First-principles data

Mn3Si (space group Fm-3m) by r²SCAN -> NN Mn–Mn separation 2.44 angstrom, Mn–Si nearest-neighbor distance 2.44 angstrom